DFT results

| Crystal | Space group | Case | Method | Result |
|---|---|---|---|---|
| LiAgAu2 | P4/mmm | wavelength: 633, thickness: 10 | PBEsol | lowest plasma energy Ep over electric-field directions 6.75 eV; ratio of the second-largest to the largest principal plasma energy 1; power reflection coefficient at 633 nm 85 %; localized surface plasmon resonance quality factor −ε1/ε2 at 633 nm 3.02; lightness L* 86; red–green coordinate a* 10 |
| BaSb₂Te₅ | P4/mmm, No. 123 | - | r2SCAN | lowest plasma energy Ep over electric-field directions 7.37 eV; solar-weighted absorptance of a planar surface 11 %; localized surface plasmon resonance quality factor −ε1/ε2 at 633 nm 3.59; power reflection coefficient at 633 nm 90 %; T_vis (daylight, 10 nm thick film) 44 %; ΔR between polarizations at 633 nm 9 points |
| Lu₂PBr₂ | P3̄m1, No. 164 | - | r²SCAN+rVV10 | lowest plasma energy Ep over electric-field directions 0.58 eV; solar-weighted absorptance of a planar surface 60 %; localized surface plasmon resonance quality factor −ε1/ε2 at 1064 nm 2.63; power reflection coefficient at 1064 nm 66 %; T_vis (daylight, 10 nm thick film) 89 %; ΔR between polarizations at 1064 nm 67 points |
| LuOs2Si2 | I4/mmm | wavelength: 633, thickness: 10 | PBEsol | lowest plasma energy Ep over electric-field directions 4.62 eV; ratio of the second-largest to the largest principal plasma energy 0.84; power reflection coefficient at 633 nm 41 %; localized surface plasmon resonance quality factor −ε1/ε2 at 633 nm 0.00; lightness L* 69; red–green coordinate a* 4 |
| CaY₂Te₂Se | Immm, No. 71 | - | r²SCAN+rVV10 | lowest plasma energy Ep over electric-field directions 3.38 eV; solar-weighted absorptance of a planar surface 56 %; localized surface plasmon resonance quality factor −ε1/ε2 at 633 nm 0.00; power reflection coefficient at 633 nm 24 %; T_vis (daylight, 200 nm thick film) 3 %; ΔR between polarizations at 633 nm 35 points |
| BaBi₂Sb | P4/mmm, No. 123 | wavelength: 532, thickness: 10 | PBEsol | lowest plasma energy Ep over electric-field directions 6.20 eV; power reflection coefficient at 532 nm 68 %; localized surface plasmon resonance quality factor −ε1/ε2 at 532 nm 0.94; lightness L* 87; red–green coordinate a* 2; CIE b* 6 |
| ZnSe | Fm-3m | - | r2SCAN | lowest plasma energy Ep over electric-field directions 2.37 eV; solar-weighted absorptance of a planar surface 70 %; T_vis (daylight, 200 nm thick film) 25 %; ratio of the second-largest to the largest principal plasma energy 1; power reflection coefficient at 555 nm 34 %; localized surface plasmon resonance quality factor −ε1/ε2 at 555 nm 0.00 |
| LuZnSi | P6̄m2, No. 187 | wavelength: 633, thickness: 10 | PBEsol | lowest plasma energy Ep over electric-field directions 4.50 eV; power reflection coefficient at 633 nm 53 %; localized surface plasmon resonance quality factor −ε1/ε2 at 633 nm 0.00; lightness L* 75; red–green coordinate a* 0.00; CIE b* 7 |
| LaPtSn | P-62m | wavelength: 633, thickness: 10 | r2SCAN | lowest plasma energy Ep over electric-field directions 1.60 eV; power reflection coefficient at 633 nm 57 %; localized surface plasmon resonance quality factor −ε1/ε2 at 633 nm 0.03; lightness L* 76; red–green coordinate a* 5; CIE b* 3 |
| Th₂CdTe | Fm3̄m, No. 225 | wavelength: 633, thickness: 10 | PBEsol | lowest plasma energy Ep over electric-field directions 4.18 eV; power reflection coefficient at 633 nm 73 %; localized surface plasmon resonance quality factor −ε1/ε2 at 633 nm 0.82; lightness L* 86; red–green coordinate a* 1; CIE b* 11 |
| CaIn₃ | Pm3̄m, No. 221 | wavelength: 532, thickness: 10 | r2SCAN | lowest plasma energy Ep over electric-field directions 7.36 eV; ratio of the second-largest to the largest principal plasma energy 1; power reflection coefficient at 532 nm 85 %; localized surface plasmon resonance quality factor −ε1/ε2 at 532 nm 2.30; lightness L* 94; red–green coordinate a* 0.00 |
| ZnBN | P3̄m1, No. 164 | - | r²SCAN+rVV10 | lowest plasma energy Ep over electric-field directions 0.01 eV; solar-weighted absorptance of a planar surface 47 %; localized surface plasmon resonance quality factor −ε1/ε2 at 633 nm 0.00; power reflection coefficient at 633 nm 26 % |